Simulation summary

* La6As5Se (space group C2/m): r2SCAN+rVV10 C46 20.2 GPa
* Ni4Au3 intermetallic (space group I4/mmm), (101) surface, 8.2-Å-thick slab: r2SCAN+rVV10 electronic DOS in a window of about ±0.2 eV centered on the Fermi energy 0.674 states/eV per atom, spin polarization ratio near the Fermi energy -50.48 %, maximum atom-resolved spin moment 0.950 μ_B
* WOF4 (space group I4), N on O's site: r2SCAN+rVV10 with HSE06 band edges (remark: further charges may be stable) N_unpaired (q = +3) 0.00, N_unpaired (q = +1) 2, N_unpaired (q = 0) 1, N_unpaired (q = -1) 0.00
* ordered AlP0.875As0.125 (space group Fmm2): HSE06 (remark: doubtful: it includes the strain energy of another functional's geometry) formation energy from the elements -0.72 eV atom⁻¹
* Si–La–O–N glass (23.9 at.% Si, 14 at.% La, 48.4 at.% O and 13.7 at.% N): r2SCAN+rVV10 (remark: a learned potential made the glass) volumetric mass density 4.341 g/cm3, E 98.750 GPa, average cation coordination 5.248, mean nearest-neighbour bond distance 2.128 angstrom, formation energy E_f -2.867 eV atom⁻¹
* Y3Zn (space group Immm): r2SCAN shear modulus of elasticity 33.3 GPa, E 81.1 GPa, Poisson ratio 0.22, ρ_calc 4.96 g/cm3, bulk modulus B 48.0 GPa, universal elastic anisotropy index 0.16
* Al4Si3GeO14 (space group R-3m): rigid-ion Morse (force field) (remark: without LO-TO splitting) highest Γ-point phonon frequency 1143 1/cm
* KErMo2O8 (space group Pbcn): r2SCAN shifted to the HSE06 gap static refractive index n(0) 1.95, electronic dielectric constant 3.79, refractive index at 589 nm 1.99, zero-frequency electronic birefringence Δn(0) 0.018, birefringence at 589 nm 0.016, reciprocal dispersive power 29; vs lab value: refractive index = 1.877 (at 589 nm)
* half-Heusler ScPtSb (space group F-43m): r2SCAN total magnetic moment per atom 0.00 μ_B/atom
* ordered Mg0.8Hg0.2S (space group R3m), evaluated at temperature T = 300 K: r2SCAN κ_lat 6.4 W/mK, isotope-pure lattice thermal conductivity (LTC) 6.6 W/mK, phonon thermal conductivity κ_ph in grains of size 100 nm 5.2 W/mK, thermal diffusivity α (lattice only) 4.0 mm²/s, ρc_v 1.58 MJ/(m³ K), mode-heat-capacity-weighted average anharmonic linewidth as a percentage of frequency 2.4
* C11H15NO5 (space group P-1): r2SCAN+rVV10 shifted to the HSE06 gap static refractive index n(0) 1.65, electronic dielectric constant 2.73, refractive index at 589 nm 1.68, zero-frequency electronic birefringence Δn(0) 0.244, birefringence at 589 nm 0.280, reciprocal dispersive power 28
* RuIr (space group P-6m2), (10-12) surface: r2SCAN surface energy 3.17 J/m2